Within r²SCAN, the vanadium iridium nitride V3IrN (space group Cmcm) is found to have a formation energy of -0.84 eV/atom.
Within GGA-PBEsol, Al substituting for Ge (Al(Ge)) in stannite copper cobalt germanium sulfide (1 of 4 replaced) (remark: not the ground state) is found to have a substitution energy of -1.64 eV.
the barium rhodium gold chloride Ba4RhAuCl2 (space group P2/m) was studied in r2SCAN+rVV10, where its net spin moment (with spin-orbit coupling) equals 0.55 μB per formula unit.
FeV3Sb2(PO4)6 (space group P1) was studied in r2SCAN+U, where its site moments (Fe) equals 3.93 μB.
CsGdMnS3 (space group Cmcm) was studied in r2SCAN+rVV10, where its electrons per atom (filled shells, Cs 5p) equals 6.0, its band centre from the valence band top (filled shells, Cs 5p) equals -7.95 eV, its electrons per atom (filled shells, Gd 5d) equals 1.9, its electrons per atom (filled shells, Gd 4f) equals 7.1, its band centre from the valence band top (filled shells, Gd 4f) equals -4.30 eV and its electrons per atom (filled shells, Mn 3d) equals 5.4.
BaLu2Si3O10 (space group P2_1/m) was studied in r²SCAN, where its electron density of states mass equals 0.46 m_e, its effective density of conduction states at 300 K equals 7.7e+18 per cm³, its distance to the next conduction band equals 0.58 eV, its hole mass equals 8.9 m_e, its hole density of states mass equals 8.2 m_e and its effective density of valence states at 300 K equals 5.8e+20 per cm³.
cesium thiocyanate (space group Pnma) was studied in HSEsol, where its calculated least direct gap equals 5.42 eV.
PuCoBC (space group P4/nmm) was studied in r²SCAN, where its electrons per atom (filled shells, Pu 6d) equals 2.4, its electrons per atom (filled shells, Pu 5f) equals 5.0, its band centre from the Fermi level (filled shells, Pu 5f) equals -1.42 eV, its electrons per atom (filled shells, Co 3d) equals 7.8, its band centre from the Fermi level (filled shells, Co 3d) equals -1.76 eV and its electrons per atom (filled shells, B 2p) equals 2.4.
Within r2SCAN+rVV10, CaZn2(BO3)2 (space group P-3) is found to have an electrons per atom (filled shells, Zn 3d) of 9.9, a band centre from the valence band top (filled shells, Zn 3d) of -4.57 eV, an electrons per atom (filled shells, B 2p) of 1.1, a band centre from the valence band top (filled shells, B 2p) of -4.39 eV, an electrons per atom (filled shells, O 2p) of 5.1 and a band centre from the valence band top (filled shells, O 2p) of -2.64 eV.
Ge substituting for P (Ge(P)) in barium phosphide BaP10 (space group Cmc2_1) (4a (0, 0.41, 0.22)) was studied in r2SCAN with HSE06 band edges, where its emission width at 300 K (electron capture at charge 0) equals 0.32 eV.
Within HSE06+SOC, electron transport in lithium magnesium ruthenium hydride LiMg2RuH7 (space group P6_3/mmc) is found to have a Seebeck coefficient at 900 K (doping 1e+18 per cm³) of -730 μV/K, a Seebeck coefficient at 900 K (doping 1e+19 per cm³) of -532 μV/K, a Seebeck coefficient at 900 K (doping 1e+20 per cm³) of -336 μV/K and a Seebeck coefficient at 900 K (doping 1e+21 per cm³) of -157 μV/K.
Within r²SCAN, Ca3Mg2In intermetallic (space group Cmmm) is found to have a shear modulus of 18.5 GPa, a Young's modulus of 46.0 GPa, a Poisson ratio of 0.24, a density of 2.62 g/cm³, a hydrostatic bulk modulus of 29.9 GPa and a universal anisotropy index of 3.4.
Within r2SCAN+U, MnV3(PO4)4 (space group Pm) is found to have an energy above hull of 44 meV/atom and a density of 3.52 g/cm³.
Within r2SCAN+U, the nickel vanadium oxide NiV3O8 (space group P1) (for T = 300 K) is found to have a lattice thermal conductivity within one 100 nm grain (a) of 4.0 W/(m K), a lattice thermal conductivity within one 100 nm grain (b) of 3.3 W/(m K) and a lattice thermal conductivity within one 100 nm grain (c) of 2.9 W/(m K).
Within r2SCAN+rVV10, SrCaMgAsP (space group Cmc2_1) is found to have a calculated non-polar reference's band gap of 0.41 eV.
Within r²SCAN, Cu4O(PO4)2 (space group P-1) is found to have an elastic constant (C24) of 10.4 GPa, an elastic constant (C25) of -3.1 GPa, an elastic constant (C26) of -12.4 GPa, an elastic constant (C34) of 7.5 GPa, an elastic constant (C35) of -12.8 GPa and an elastic constant (C36) of -3.6 GPa.